According to HSE, Y3CuIn2Al3 [P-62m, hexagonal] has a volume of the unit cell (9 atoms) of 196.5 Å³.

According to MS0, NaSrTiBiO6 [F-43m, cubic] has a volume of the unit cell (Z = 4) of 521.8 Å³.

At the r²SCAN level, Mn8Ga2Al7Sn [P4/nmm, tetragonal] shows a volume of the unit cell of 540.0 Å³ and a number of formula units Z of 2.

According to r²SCAN, W2MoSi [Ama2] has a volume of the unit cell (16 atoms) of 235.9 Å³ and a volume per atom of 14.74 Å³.